1. rhombohedral zinc hexafluorostannate [R3̄], point defect Znᵢ: r2SCAN with HSE06 band edges (remark: further charges may be stable) transition level ε(2+/0) measured from the VBM 4.78 eV, transition level ε(2+/0) measured down from the CBM 1.58 eV
2. cubic Zr₇N₈ [Fm3̄m]: r2SCAN mean atomic volume 13 A^3/atom
3. P42/mnm GeO2(110) on F-43m SiC(110): r2SCAN+rVV10 W_sep 1.07 J m-2, d_min (film–substrate) 1.75 angstrom, interface dipole 0.71 eV
4. B-type scandium oxide [C2/m], hole transport: HSE06 + SOC thermopower S with 1e+18 carriers/cm³ at 600 K 725 uV/K, thermopower S with 1e+19 carriers/cm³ at 600 K 527 uV/K, thermopower S with 1e+20 carriers/cm³ at 600 K 333 uV/K, thermopower S with 1e+21 carriers/cm³ at 600 K 167 uV/K
5. orthorhombic BaInAl₂Ge [Imm2]: PBEsol lowest zone-centre optic mode frequency (negative when imaginary) 69.32 cm⁻¹, total EPC strength λ 0.473, 300 K electron mean free path 6.784 nm
6. C₄₉-TiSi₂/Ge (110): r2SCAN interfacial energy 1.17 J m-2
7. zinc-blende magnesium sulfide, point defect N_S: r2SCAN with HSE06 band edges (remark: further charges may be stable) E_ZPL (electron capture, initial charge 0) 3.11 eV, Franck–Condon shift for electron capture at charge 0 0.91 eV, average phonon energy ⟨ħω⟩ for electron trapping at a defect of charge 0 42 meV, Huang–Rhys factor S (lower bound, electron capture, q = 0) 21.3, classical electron capture barrier ΔEb (initial charge 0) 1.34 eV, vertical emission energy for radiative electron capture by the 0 state 2.21 eV
8. monoclinic Ba₆S₅Te [C2/m], +2.25% shear strain between [001] and [010]: r2SCAN average distance from each atom to its closest neighbor 3.177 angstrom, minimum first-shell distance around S 3.129 angstrom, longest S bond length in the first coordination shell 3.319 angstrom
9. rock-salt thulium arsenide: r2SCAN elastic constant C11 206 GPa, elastic constant C12 27.4 GPa, elastic constant C44 49.8 GPa
10. orthorhombic YRu₂Al₁₀ [Cmcm]: r2SCAN √⟨v_F²⟩ 3.43 10⁵ m/s, plasma frequency ωp along a 2.00 eV, Drude plasma frequency for E ∥ b 2.25 eV, ωp,c 2.23 eV
11. tetragonal Ba₃Lu₂O₅S [P4/mmm]: r2SCAN energy separation between the two highest valence bands 0.00 eV
12. rhombohedral V₃Ru₄Zn [R3̄m], (112̄0) face, 6.3 Å film: PBEsol workfunction 4.9 eV
13. monoclinic TiTaNb₂Mo [P2₁/m]: r2SCAN electronic DOS at the Fermi energy 1.04 per eV per atom
14. orthorhombic Co₅Ni₂Rh [Pmmn]: r2SCAN + SOC orbital moment μL of Ni for spins parallel to the a axis 0.041 μ_B, orbital moment μL of Ni for spins parallel to the c axis 0.040 μ_B
15. trigonal neodymium oxysulfide [P3̄m1], at 600 K: r2SCAN phonon thermal conductivity (κph) 6.6 W/m·K, isotope-pure lattice thermal conductivity (LTC) 6.7 W/m·K, lattice thermal conductivity κL for 100 nm grains 4.4 W/m·K, thermal diffusivity due to phonons 3.1 mm²/s, isochoric volumetric heat capacity 2.13 MJ/(m³ K), heat-capacity-weighted relative anharmonic linewidth (% of phonon frequency) 2.8
16. trigonal TiAt₂ [P3̄m1]: r2SCAN+rVV10 density of states effective mass for electrons 3.0 mₑ, effective density of states at the conduction band edge at 300 K 1.3e+20 cm^-3, energy of the next same-spin conduction band above the lowest conduction band 0.60 eV, valence-band hole effective mass 3.7 mₑ, density-of-states mass md* for holes 7.6 mₑ, hole effective density of states (Nv) at 300 K 5.2e+20 cm^-3